First-principles data

We ran r2SCAN+rVV10 on CsCuS4 (P212121) and found that its C11 is 86.8 GPa, its C12 is 10.4 GPa, its C13 is 7.2 GPa, its C22 is 29.8 GPa, its C23 is 9.8 GPa and its C33 is 32.7 GPa.